GW (G0W0 from HSE06) gives As2CuIn3Te2 (P-4m2, no. 115) a QP renormalization factor Z_VBM of 0.74 and a CBM quasiparticle weight Z of 0.76.
LAK predicts that Mg4S5Zn (R3m, no. 160) has a computed band gap of 3.7 eV.
r2SCAN gives SrBO2(OH) (P21/c) an effective mass of holes at an angle of 26° to [101] of 1.4 mₑ, a hole effective mass along b of 2.8 mₑ and an effective mass of holes at an angle of 14° to [10−1] of 46 mₑ.
r2SCAN+rVV10 with HSE06 band edges predicts that a RuP2(010)/Si(111) stack, lattice match 2 has a barrier height for holes going from RuP2 to Si of -0.709 eV and a barrier height for electrons going from Si to RuP2 of -0.779 eV.
r2SCAN with HSE06 band edges predicts that a vacancy on the S sublattice (V_{S}) in argyrodite (Ag8GeS6) (Wyckoff position 4a at (0.12, 0.27, -0.01), chemical potentials most favourable to the defect) (remark: further charges may be stable) has a defect formation energy at the valence band maximum (q = +2) of -0.05 eV and a defect formation energy at the valence band maximum (q = 0) of 0.53 eV.
r2SCAN gives NiPt2Zn (I4/mmm, no. 139) a magnitude of ms(Ni) with SOC of 1.03 Bohr magnetons, a magnitude of ms(Pt) with SOC of 0.20 Bohr magnetons and a net spin magnetisation including spin-orbit coupling of 1.35 μB per formula unit.
r2SCAN predicts that AgCaGeLa (F-43m, no. 216) has an unscreened Drude ħω_p of 3.06 eV, a first (lowest) plasmon energy of 8.69 eV, a total solar absorptance of an opaque surface of 47 %, a daylight transmittance of a 10 nm film of 21 % and an absorptive part ε2 of the interband dielectric function averaged from 800 to 2500 nm of 18.
r2SCAN gives AgCa2Si3 (Fddd, no. 70) a nearest-neighbour spacing d(Si–Si) of 2.33 Å, a distance between the nearest silver and silicon atoms of 2.45 Å, a distance between the nearest calcium and silicon atoms of 3.16 Å and a distance between the nearest calcium and silver atoms of 3.22 Å.
r2SCAN predicts that B2PRh5Sc2 (P4/mbm, no. 127) has an absolute value of the nuclear quadrupole coupling constant of boron of 0.515 MHz and a highest-frequency B NQR line of 0.258 MHz.
HSE06 predicts that Cl6Cs2InK (Fm-3m, no. 225) has a computed minimum direct band gap of 5.051 eV.
HSE06 predicts that a substitutional Ta impurity at the Ti site (Ta_{Ti}) (15-fold site) in Pt2Si3Ti3 (Cmcm, no. 63) (substituted fraction x = 1/18) has an average DOS within approximately ±0.4 eV of the Fermi level of 0.395 states/eV per atom.
r2SCAN+rVV10 predicts that F2NbS2 (P-1, no. 2) (600 K) has a 50% thermal conductivity accumulation frequency of 58 cm^-1 and a 90% thermal conductivity accumulation frequency of 134 cm^-1.
r2SCAN with HSE06 band edges gives a substitutional Al impurity at the Mg site (Al_{Mg}) in Mg3N4SiSr (I4_1/a, no. 88) (16f site at (0.02, 0.41, 0.56), most favorable growth conditions for the defect) a midgap formation energy of -0.06 eV.
HSE06 predicts that Br8CoFe2K (P1, no. 1) has a computed band gap of 1.5 eV.
r2SCAN predicts that DyGe2Pt (Immm, no. 71) has a C44 of 73.6 GPa, a C55 of 40.0 GPa and a C66 of 57.9 GPa.
r2SCAN+rVV10 with HSE06 band edges gives a bilayer with GaS on top of Cu2WS4 a barrier height for electrons going from Cu2WS4 to GaS of 0.319 eV.